Te6TiZr (Pm) by r2SCAN+rVV10 → magnetic moment per formula unit 0.00 μB
Ba2O16Zr7 (R-3) by DFT-r2SCAN → magnetic moment per formula unit 0.00 μB
Eu3S9Sb4 (Pnma) by r2SCAN+D3 → magnetic moment per formula unit 20.70 μB
SrCdSb2 (C2/m) by r2SCAN+rVV10 → magnetic moment per formula unit 0.00 μB